Simulation summary

crystal  symmetry  theory  m_spin(Gd) [μB]
GdC2  I4/mmm  RPBE  6.82